First-principles data

compound	space group	system	theory	remark	result	measured
tetragonal LaBiCu2O2S2	#99	nitrogen atom occupying a sulfur lattice site (NS), 1a site at (0, 0, 0.51)	DD-RSH-CAM	-	acceptor ionization energy (0/1−) 0.97 eV; transition level ε(0/1−) measured down from the CBM 0.79 eV	-
ZnTiO3(0001) covered by Bi2GeTe4(0001)	-	-	r²SCAN+rVV10 with HSE06 band edges	-	valence band offset (Bi2GeTe4 relative to ZnTiO3) 1.57 eV	-
orthorhombic BaSi6ON8	#44	carbon atom occupying a nitrogen lattice site (CN), Wyckoff 4d, x = 0, y = 0.31, z = 0.81	r²SCAN with HSE06 band edges	further charges may be stable	E_ZPL (electron capture, initial charge 0) 3.81 eV; relaxation energy for electron capture in charge state 0 0.92 eV; average phonon energy ⟨ħω⟩ for electron trapping at a defect of charge 0 86 meV; Huang–Rhys factor (lower bound) for electron capture in the 0 charge state 10.7; classical electron capture barrier for charge state 0 2.26 eV; PL peak position for radiative electron capture by the 0 charge state 2.89 eV	-
amorphous TaSiOx (Ta:Si = 73:27)	-	-	r²SCAN+rVV10	a learned potential made the glass; this method failed its lab check; its conductivities tend to be low	κAF at 600 K 0.704 W/(m·K)	-
hexagonal MoS2(0001) covered by RbTbS2(0001)	-	-	r²SCAN+rVV10 with HSE06 band edges	4f levels left out	valence band offset (RbTbS2 relative to MoS2) 0.87 eV; conduction band offset (RbTbS2 relative to MoS2) 2.55 eV	-
CrMnAs	F-43m	-	DFT-r2SCAN	-	Cr–Mn nearest-neighbor distance 2.52 Å; Mn–As nearest-neighbor distance 2.52 Å	-
TaS2	P42/mnm	-	optB86b-vdW	doubtful: it includes the strain energy of another functional's geometry	E_f -1.04 eV atom⁻¹	TaS2 (hexagonal): formation enthalpy -1.223 eV/atom (298 K)
monoclinic CoSn3	#11	-	DFT-r2SCAN	-	absolute value of the spin moment μS at the Co site (SOC included) 1.02 μ_B; total spin moment (SOC included) 0.97 μB per formula unit	-
wurtz-stannite Li2CdSnS4	-	for T = 300 K	DFT-r2SCAN	-	median velocity of phonons carrying heat along the best-conducting direction 1.6 km s⁻¹; median relaxation time of heat-carrying phonons along the highest-κ direction 34 ps	-
PtTe	R-3m	+2.25% shear strain between [11-20] and [1-100]	r²SCAN+D3(BJ)	-	nearest-neighbor distance averaged over all atoms 2.594 Å; d_min(Te–first shell) 2.594 Å; maximum first-shell bond length around tellurium 2.599 Å	-
orthorhombic Sc3As2	#62	-	DFT-r2SCAN	-	wavelength of the reflectance dip 630 nm; reflectance at the dip 32 %	-
Ba4Sr4Ca4H5F19	P-42m	Na on Ca's site	the study of a defect (r²SCAN, against HSE06's band edges)	-	formation energy of the dopant with the Fermi level at midgap 1.43 eV	-